PET-OMAD-S (machine-learned potential) run on Tl3VSe4 (I-43m), +4.5% biaxial strain in the (111) plane finished: energy relative to the unstrained cell = 5.671 meV/atom, mean in-plane stress, positive in tension = 0.939 GPa
optB86b-vdW run on Heusler Co2GeMn, Sb substitutional on Mn, 1 in 8 finished: density of states within about 0.4 eV of the Fermi level = 0.437 states/eV per atom, spin polarisation near the Fermi level = 35.04 %, largest spin moment on one atom = 3.120 μB
DFT-r2SCAN run on monoclinic Ca4PtZn (C2/c, No. 15) finished: width of hyperbolic range = 0.00 eV, mean interband ε2 from 800 to 2500 nm = 38
DFT-r2SCAN run on FeGe2 (I4/mcm) finished: volume = 14.3 Å³/atom